{"compound": "K6MnF8", "space_group": "Fm-3m", "method": "r2SCAN+U", "net magnetic moment [μB per formula unit]": 5.00}
{"compound": "Li3Sc4Ni4Zn3Sb7", "space_group": "R3", "method": "hybrid DFT (HSE06)", "total magnetic moment [μB/formula unit]": 0.00}
{"compound": "Ta2CrMo2Fe", "space_group": "C2/m", "method": "DFT (r2SCAN)", "remark": "another spin order may be lower", "net moment per formula unit [μB]": 3.65}
{"compound": "CsMn2Cd2As3", "space_group": "P6_3/mmc", "method": "r2SCAN+rVV10", "total magnetic moment per formula unit [μB]": 0.00}
{"compound": "Ba2MoO4", "space_group": "I4/mmm", "method": "hybrid DFT (HSE06)", "total spin moment [μB per formula unit]": 0.00}
{"compound": "CaOsRuO6", "space_group": "P312", "method": "PBEsol+SOC", "magnetic moment [μB/formula unit]": 0.00}
{"compound": "MnCo2Ni", "space_group": "P4/mmm", "method": "DFT (PBEsol)", "remark": "another spin order may be lower", "magnetic moment [μB/formula unit]": 3.63}
{"compound": "VHf2NbO8", "space_group": "Cmm2", "method": "SCAN", "remark": "another spin order may be lower", "magnetic moment [μB per formula unit]": 2.00}
{"compound": "ErSi", "space_group": "Cmcm", "method": "DFT (r2SCAN)", "remark": "4f moments left out", "total magnetic moment [μB/formula unit]": 0.00}
{"compound": "Ge2Se3", "space_group": "Cmcm", "method": "r2SCAN+rVV10", "total spin moment [μB per formula unit]": 0.00}
{"compound": "SrMg2Au", "space_group": "Cmcm", "method": "DFT (r2SCAN)", "total magnetic moment [μB per formula unit]": 0.00}
{"compound": "GeTaWS7", "space_group": "P-1", "method": "r2SCAN+rVV10", "total spin moment [μB/formula unit]": 0.00}
{"compound": "Rb4PtO4", "space_group": "C2/m", "method": "DFT (r2SCAN)", "net moment [μB/formula unit]": 0.00}
{"compound": "SbNi2GaO6", "space_group": "R3", "method": "DFT (r2SCAN)", "magnetic moment [μB per formula unit]": 0.00}
{"compound": "La4O5", "space_group": "P-3m1", "method": "DFT (r2SCAN)", "remark": "the magnetic order is undecided", "magnetic moment [μB per formula unit]": 0.02}
{"compound": "NiPO4", "space_group": "I4_1md", "method": "OFR2", "remark": "another spin order may be lower", "total spin moment [μB/formula unit]": 1.00}